Computed values

crystal & space group & functional & result \\
\hline
KNaGa2H8 & R-3m & r²SCAN shifted to the HSE06 gap & no(589 nm) 1.73; refractive index along the c axis at 589 nm 1.71 \\
Tc2O5F4 & P21/c & r²SCAN+rVV10 shifted to the HSE06 gap & refractive index nb at 589 nm 1.92; 589 nm refractive index along an indicatrix axis inclined at 5° to a 2.09; refractive index approximately perpendicular to (001) at a wavelength of 589 nm 2.22 \\
Sr8Bi4H2O & I4/mmm & r²SCAN shifted to the HSE06 gap with spin–orbit coupling & no(589 nm) 3.58; refractive index along the c axis at 589 nm 3.70 \\
BaAg2GeTeS3 & P1 & r²SCAN+rVV10 shifted to the HSE06 gap & 589 nm refractive index along an indicatrix axis inclined at 30° to a 2.66; n(589 nm) at 18° from the b axis 2.86; refractive index at 589 nm at 50° to the c axis 2.96 \\
Cs2Mg3Br8 & C2/m & r²SCAN+rVV10 shifted to the HSE06 gap & refractive index nb at 589 nm 1.74; refractive index at 589 nm at 6° to the c axis 1.74; 589 nm index of refraction with vibration direction approximately normal to (100) 1.75 \\
Ag2SiSe3 & P21/c & r²SCAN shifted to the HSE06 gap & 589 nm refractive index along an indicatrix axis inclined at 19° to a 2.93; refractive index nb at 589 nm 2.96; refractive index at 589 nm at 47° to the c axis 2.97 \\
K3AgF7 & Cm & r²SCAN shifted to the HSE06 gap & 589 nm refractive index along an indicatrix axis inclined at 50° to a 1.84; refractive index nb at 589 nm 1.86; refractive index at 589 nm at 31° to the c axis 2.49 \\
Rb2HfBr5F & I4mm & r²SCAN+rVV10 shifted to the HSE06 gap & no(589 nm) 1.86; refractive index along the c axis at 589 nm 1.79 \\
C5H6ClN3 & P21/c & r²SCAN+rVV10 shifted to the HSE06 gap & 589 nm refractive index along an indicatrix axis inclined at 21° to a 1.53; refractive index nb at 589 nm 1.87; refractive index at 589 nm at 15° to the c axis 1.99 \\
HfS5 & Cmcm & rev-vdW-DF2 & refractive index at a wavelength of 589 nm 3.278; refractive index at a wavelength of 193 nm 2.036; extinction coefficient κ (λ = 193 nm) 2.030 \\
PbFeNpO6 & P-31c & r²SCAN+U shifted to the HSE06 gap & no(589 nm) 2.76; refractive index along the c axis at 589 nm 2.53 \\
Mn3TiO8 & P63mc & r²SCAN+U shifted to the HSE06 gap & no(589 nm) 2.67; refractive index along the c axis at 589 nm 2.53 \\
Rb3NdAc2S6 & C2/m & r²SCAN+rVV10 shifted to the HSE06 gap & refractive index n for 589 nm light polarised normal to (001) 2.10; refractive index nb at 589 nm 2.22; refractive index n along [100] at λ = 589 nm 2.22 \\
BaCaZnP2 & Cmc21 & r²SCAN+rVV10 shifted to the HSE06 gap & refractive index n along [100] at λ = 589 nm 3.39; refractive index nb at 589 nm 3.44; refractive index along the c axis at 589 nm 3.24 \\
K2HgZn2H6 & P-1 & r²SCAN shifted to the HSE06 gap & n(589 nm) at 40° from the b axis 1.85; 589 nm index of refraction with vibration direction approximately normal to (100) 1.87; refractive index at 589 nm at 51° to the c axis 2.01 \\
C6H12O2 & P-1 & r²SCAN+rVV10 shifted to the HSE06 gap & n(589 nm) at 43° from the b axis 1.50; n(589 nm) at 47° from the b axis 1.56; refractive index at 589 nm at 34° to the c axis 1.58 \\